Calculated properties

Hf₂TiCu₄Si₄ in #71 by r²SCAN → absorption of a small sphere in water (400 to 700 nm) 11 μm²/μm³, absorption of a small sphere in water (700 to 1350 nm) 5.2 μm²/μm³
Ti₄AuSnC₂ in #187 by r²SCAN → absorption of a small sphere in water (400 to 700 nm) 14 μm²/μm³, absorption of a small sphere in water (700 to 1350 nm) 5.4 μm²/μm³
Pt2ZrAl in P63/mmc by r²SCAN → absorption of a small sphere in water (400 to 700 nm) 9.7 μm²/μm³, absorption of a small sphere in water (700 to 1350 nm) 7.2 μm²/μm³
CoIr in #187 by r²SCAN → absorption of a small sphere in water (400 to 700 nm) 8.7 μm²/μm³, absorption of a small sphere in water (700 to 1350 nm) 2.8 μm²/μm³
Ag8Ga2Al in C2/m by r²SCAN → absorption of a small sphere in water (400 to 700 nm) 18 μm²/μm³, absorption of a small sphere in water (700 to 1350 nm) 2.3 μm²/μm³
La3RuAl3Si2 in P-62m by r²SCAN → absorption of a small sphere in water (400 to 700 nm) 9.6 μm²/μm³, absorption of a small sphere in water (700 to 1350 nm) 3.8 μm²/μm³
TiAu₂Zn₆ in #12 by r²SCAN → absorption of a small sphere in water (400 to 700 nm) 11 μm²/μm³, absorption of a small sphere in water (700 to 1350 nm) 4.2 μm²/μm³
Ti₆Fe₅ in #71 by r²SCAN → absorption of a small sphere in water (400 to 700 nm) 7.6 μm²/μm³, absorption of a small sphere in water (700 to 1350 nm) 3.0 μm²/μm³
VFe5Al2 in I4/mmm by r²SCAN → absorption of a small sphere in water (400 to 700 nm) 11 μm²/μm³, absorption of a small sphere in water (700 to 1350 nm) 5.2 μm²/μm³
Rh4CuAl3 in Pmmm by r²SCAN → absorption of a small sphere in water (400 to 700 nm) 17 μm²/μm³, absorption of a small sphere in water (700 to 1350 nm) 5.5 μm²/μm³
La₂In₃ in #127 by r²SCAN → absorption of a small sphere in water (400 to 700 nm) 16 μm²/μm³, absorption of a small sphere in water (700 to 1350 nm) 4.7 μm²/μm³
La₂NiGa₁₂ in #125 by r²SCAN → absorption of a small sphere in water (400 to 700 nm) 9.6 μm²/μm³, absorption of a small sphere in water (700 to 1350 nm) 3.8 μm²/μm³
Ba5SrMg6 in Immm by r²SCAN → absorption of a small sphere in water (400 to 700 nm) 29 μm²/μm³, absorption of a small sphere in water (700 to 1350 nm) 11 μm²/μm³
AgIn₂Te₄ in #82 by r²SCAN+rVV10 → absorption of a small sphere in water (400 to 700 nm) 7.9 μm²/μm³, absorption of a small sphere in water (700 to 1350 nm) 10 μm²/μm³
PrAuPb in #194 by r²SCAN → absorption of a small sphere in water (400 to 700 nm) 16 μm²/μm³, absorption of a small sphere in water (700 to 1350 nm) 5.0 μm²/μm³
Fe₅NiRh₂ in #139 by r²SCAN → absorption of a small sphere in water (400 to 700 nm) 12 μm²/μm³, absorption of a small sphere in water (700 to 1350 nm) 4.7 μm²/μm³
ScAlB₃ in #63 by r²SCAN → absorption of a small sphere in water (400 to 700 nm) 14 μm²/μm³, absorption of a small sphere in water (700 to 1350 nm) 8.5 μm²/μm³
Ti2RhPd5 in Pbam by r²SCAN → absorption of a small sphere in water (400 to 700 nm) 7.7 μm²/μm³, absorption of a small sphere in water (700 to 1350 nm) 1.9 μm²/μm³
CaYMg2 in Fm-3m by r²SCAN → absorption of a small sphere in water (400 to 700 nm) 29 μm²/μm³, absorption of a small sphere in water (700 to 1350 nm) 8.1 μm²/μm³
Ta₂Pd₉Cu in #123 by r²SCAN → absorption of a small sphere in water (400 to 700 nm) 8.8 μm²/μm³, absorption of a small sphere in water (700 to 1350 nm) 2.3 μm²/μm³
La₂AuIn₂ in #12 by r²SCAN → absorption of a small sphere in water (400 to 700 nm) 20 μm²/μm³, absorption of a small sphere in water (700 to 1350 nm) 6.2 μm²/μm³
HfMnAu₄ in #123 by r²SCAN → absorption of a small sphere in water (400 to 700 nm) 14 μm²/μm³, absorption of a small sphere in water (700 to 1350 nm) 6.8 μm²/μm³
YHfZn₄ in #47 by r²SCAN → absorption of a small sphere in water (400 to 700 nm) 21 μm²/μm³, absorption of a small sphere in water (700 to 1350 nm) 6.7 μm²/μm³
LiPd₆Pt in #225 by r²SCAN → absorption of a small sphere in water (400 to 700 nm) 17 μm²/μm³, absorption of a small sphere in water (700 to 1350 nm) 2.0 μm²/μm³
Nb3N2 in R-3c by r²SCAN → absorption of a small sphere in water (400 to 700 nm) 13 μm²/μm³, absorption of a small sphere in water (700 to 1350 nm) 4.0 μm²/μm³
Rh₃AgIn₄ in #166 by r²SCAN → absorption of a small sphere in water (400 to 700 nm) 23 μm²/μm³, absorption of a small sphere in water (700 to 1350 nm) 6.9 μm²/μm³
ScV₂Al₄ in #139 by r²SCAN → absorption of a small sphere in water (400 to 700 nm) 14 μm²/μm³, absorption of a small sphere in water (700 to 1350 nm) 3.9 μm²/μm³
Ca₂PdH₆ in #139 by r²SCAN → absorption of a small sphere in water (400 to 700 nm) 43 μm²/μm³, absorption of a small sphere in water (700 to 1350 nm) 3.8 μm²/μm³
Ni₂IrTe₆ in #12 by r²SCAN+rVV10 → absorption of a small sphere in water (400 to 700 nm) 19 μm²/μm³, absorption of a small sphere in water (700 to 1350 nm) 4.3 μm²/μm³
CrNi5As in P4/mmm by r²SCAN → absorption of a small sphere in water (400 to 700 nm) 13 μm²/μm³, absorption of a small sphere in water (700 to 1350 nm) 3.3 μm²/μm³
Mg₂Rh₆N in #225 by r²SCAN → absorption of a small sphere in water (400 to 700 nm) 19 μm²/μm³, absorption of a small sphere in water (700 to 1350 nm) 3.5 μm²/μm³
V₂Pd₂C in #166 by r²SCAN → absorption of a small sphere in water (400 to 700 nm) 12 μm²/μm³, absorption of a small sphere in water (700 to 1350 nm) 5.0 μm²/μm³